Simulation summary

DFT-r2SCAN run on Co2Mn2Th3Si4 in Immm finished: unit-cell volume (22 atoms) = 408.1 Å³, volume per atom = 18.55 Å³
PET-OMat-S (machine-learned potential) run on Mg3Pb2HgS6 in P3m1 finished: unit-cell volume = 331.4 Å³, number of formula units Z = 1, volume per atom = 27.61 Å³
DFT-r2SCAN run on SbRhF6 in R-3 (remark: doubtful: it relaxed to a cell whose proportions differ from the given one's by over 8%) finished: unit-cell volume (hexagonal axes) = 345.4 Å³, number of formula units Z = 3
DFT-HSE06 run on Hf4Ni4AlGaSb2 in I-4 finished: unit-cell volume = 426.0 Å³, number of atoms in the cell = 24
HSE03+SOC run on GaZnSr in Imm2 finished: unit-cell volume (12 atoms) = 290.7 Å³, volume per atom = 24.23 Å³
DFT-r2SCAN run on Cs4AsI in C2/m finished: unit-cell volume = 708.4 Å³, number of formula units Z = 2, volume per atom = 59.04 Å³
r2SCAN+rVV10 run on Ag2CuO4Se in Pc finished: unit-cell volume (64 atoms) = 864.0 Å³
HSEsol run on AgSi29N40 in P1 finished: unit-cell volume (Z = 1) = 725.2 Å³, volume per atom = 10.36 Å³
DFT-r2SCAN run on Be2PbGe2O7 in Pmn21 finished: unit-cell volume = 280.1 Å³, number of atoms in the cell = 24
DFT-PBEsol run on AuCuSr4As2 in I4mm finished: unit-cell volume (Z = 4) = 850.2 Å³
PET-MAD-S 1.6 (machine-learned potential) run on NbWGaC in Pm finished: unit-cell volume = 109.7 Å³, number of formula units Z = 2, volume per atom = 13.71 Å³
DFT-r2SCAN run on GaNiMn2 in P4/nmm finished: unit-cell volume (8 atoms) = 103.6 Å³
r2SCAN+D4 run on trigonal Te in P3221 finished: unit-cell volume = 103.8 Å³, number of atoms in the cell = 3
r2SCAN+rVV10 run on HgYCsTe3 in Cmcm finished: unit-cell volume = 879.6 Å³, number of atoms in the cell = 24
HISS run on Al6Pt4RhNi in I4/mmm finished: unit-cell volume = 330.6 Å³, number of atoms in the cell = 24
DFT-r2SCAN run on TaAu3Se4 in P-43m finished: unit-cell volume = 224.7 Å³, number of atoms in the cell = 8, volume per atom = 28.09 Å³
DFT-r2SCAN run on Pd3Ag in Cmmm finished: unit-cell volume (Z = 2) = 123.5 Å³, volume per atom = 15.43 Å³
PET-OMAD-S (machine-learned potential) run on SnSi3 in P3m1 finished: unit-cell volume = 92.98 Å³, number of formula units Z = 1
PET-OMat-S (machine-learned potential) run on Th2Ag in I4/mcm finished: unit-cell volume (12 atoms) = 339.2 Å³, volume per atom = 28.27 Å³
DFT-PBE run on rock-salt vanadium mononitride finished: unit-cell volume = 70.28 Å³, number of atoms in the cell = 8
DFT-PBEsol run on LuLaMgO4 in I4mm finished: unit-cell volume = 173.6 Å³, number of formula units Z = 2, volume per atom = 12.40 Å³
PET-MAD-S 1.6+D3(BJ) (machine-learned potential) run on Ga3In3Se4Te2 in Cm finished: unit-cell volume (24 atoms) = 692.0 Å³
r2SCAN+rVV10 run on 4H-GaAs in P63mc finished: unit-cell volume = 179.9 Å³, number of formula units Z = 4, volume per atom = 22.49 Å³
r2SCAN+D4 run on SbBrF2 in P21 finished: unit-cell volume = 168.9 Å³, number of atoms in the cell = 8